compound & space group & method & result \\
\hline
Pb$_2$SeTe & R$\bar{3}$m, no. 166 & DFT-PBE & cell volume V (hexagonal axes) 391.4 Å³; number of formula units Z 3 \\
PaPS & P4/nmm, no. 129 & r2SCAN+rVV10 & cell volume 115.9 Å³; number of formula units Z 2 \\
ZnNiSe$_2$ & R$\bar{3}$m, no. 166 & DFT-PBE & volume of the unit cell (hexagonal axes) 208.7 Å³; number of formula units Z 3; volume per atom 17.39 Å³ \\
LiPa2Ru4Sn & P4/mmm & DFT-r2SCAN & unit-cell volume (Z = 1) 140.8 Å³; volume per atom 17.60 Å³ \\
CoPbSO & Cmcm, no. 63 & MACE-MPA-0 (machine-learned potential) & unit cell volume (Z = 4) 288.6 Å³; volume per atom 18.04 Å³ \\
La6FeTe2 & P-62m & r2SCAN+rVV10 & unit cell volume 277.1 Å³; number of formula units Z 1 \\
KRbAu2 & P4/mmm & DFT (LDA) & cell volume 112.9 Å³; number of formula units Z 1 \\
Al$_3$Cu & Cmmm, no. 65 & DFT-PBE & conventional cell volume 120.7 Å³; number of atoms in the cell 8; volume per atom 15.09 Å³ \\
BaTaN3 & Cmcm & DFT-r2SCAN & volume of the conventional unit cell (Z = 4) 356.8 Å³; volume per atom 17.84 Å³ \\
PbSrBr$_4$ & P4/mmm, no. 123 & r2SCAN+rVV10 & volume of the conventional unit cell 197.0 Å³; number of formula units Z 1 \\
InCu$_5$Te & P4/mmm, no. 123 & DFT-PBEsol & cell volume V (Z = 1) 108.4 Å³ \\
Al$_6$Pd$_3$Mg & P2$_1$/m, no. 11 & DFT-r2SCAN & unit cell volume 330.2 Å³; number of formula units Z 2 \\
Cr$_4$InSe$_8$ & F$\bar{4}$3m, no. 216 & DFT-r2SCAN & volume of the unit cell (52 atoms) 1193 Å³ \\
Cu$_2$ScYGe$_2$ & P3m1, no. 156 & HSE12s+SOC & volume of the unit cell 106.9 Å³; number of formula units Z 1; volume per atom 17.82 Å³ \\
Mg2Ga2Se3Te2 & P-3m1 & DFT (LDA) & volume of the unit cell (9 atoms) 223.2 Å³ \\
NiPSe$_3$ & C2/m, no. 12 & r2SCAN+rVV10 & unit cell volume 429.6 Å³; number of atoms in the cell 20; volume per atom 21.48 Å³ \\
TaLuC$_2$ & R$\bar{3}$m, no. 166 & DFT-r2SCAN & cell volume (hexagonal axes, 12 atoms) 149.3 Å³; volume per atom 12.44 Å³ \\
NbScO$_4$ & C2/m, no. 12 & DFT-r2SCAN & cell volume (24 atoms) 328.8 Å³ \\
PdSiBr$_7$ & P$\bar{1}$, no. 2 & r2SCAN+rVV10 & unit cell volume (Z = 2) 569.5 Å³ \\
ZnPt$_2$Ge$_2$ & P$\bar{3}$m1, no. 164 & DFT-PBEsol & volume of the conventional unit cell 83.02 Å³; number of formula units Z 1 \\
Cu$_4$MoTaTi$_6$ & I4/mmm, no. 139 & DFT-HSE06 & unit cell volume (Z = 2) 366.1 Å³ \\
NbBaAsO$_5$ & Pnma, no. 62 & DFT-r2SCAN & unit cell volume (32 atoms) 503.0 Å³ \\
Zn$_4$Se$_3$Te & Cm, no. 8 & DFT-PBEsol & cell volume V (16 atoms) 379.5 Å³ \\
PtN$_2$ & Pa$\bar{3}$, no. 205 & WC & cell volume V 112.1 Å³; number of formula units Z 4 \\
Fe2Pt3Ni & P2/m & EAM (force field) & volume of the conventional unit cell 76.51 Å³; number of formula units Z 1 \\
Hg$_2$CuCs$_2$O$_4$ & P2$_1$/m, no. 11 & r2SCAN+rVV10 & volume of the conventional unit cell (18 atoms) 396.5 Å³; volume per atom 22.03 Å³ \\
SnZrHf$_2$Pb$_4$O$_{12}$ & Amm2, no. 38 & SevenNet-0 (machine-learned potential) & volume of the conventional unit cell 583.7 Å³; number of atoms in the cell 40 \\
Fe$_2$Cr$_3$ & C2/m, no. 12 & PET-OMat-S (machine-learned potential) & unit cell volume 114.0 Å³; number of formula units Z 2 \\
Al7Te10 & R32 & r2SCAN+rVV10 & cell volume (hexagonal axes) 3279 Å³; number of formula units Z 6 \\
Co$_3$Fe$_4$Mn & Pm, no. 6 & MEAM (force field) & unit-cell volume (Z = 1) 92.74 Å³ \\
Hf$_6$TeS & I222, no. 23 & SevenNet-l3i5 (machine-learned potential) & unit-cell volume 662.5 Å³; number of formula units Z 4; volume per atom 20.70 Å³ \\
RuHfSr$_2$O$_6$ & I4/m, no. 87 & RPBE & volume of the unit cell (Z = 2) 270.4 Å³; volume per atom 13.52 Å³ \\